Within MACE-MPA-0+D3(BJ) (machine-learned potential), zincblende BP [#216] is found to have a unit cell volume of 90.13 Å³ and a number of atoms in the cell of 8.
NiAgAl2 [C2/m] was studied in PET-OMat-S (machine-learned potential), where its conventional cell volume equals 116.9 Å³ and its number of atoms in the cell equals 8.